Calculated properties

[r²SCAN] In2BNSb2 in Cm: mean radius of the first coordination shell around the antimony site = 2.405 Å